| Crystal | Space group | Method | Unscreened Drude plasma energy [eV] | Minimum unscreened plasma energy over polarizations [eV] | Energy of the lowest plasmon mode [eV] | Solar absorptivity of the opaque material [%] | T_lum (film thickness 10 nm) [%] | Width of the hyperbolic frequency range [eV] |
|---|---|---|---|---|---|---|---|---|
| CaMnGe3 | P63/mmc, no. 194 | r²SCAN | 3.05 | 2.92 | 16.46 | 45 | 17 | 0.00 |
| WMnCo | Imma, no. 74 | r²SCAN | 3.46 | 3.38 | 22.18 | 38 | 14 | 0.00 |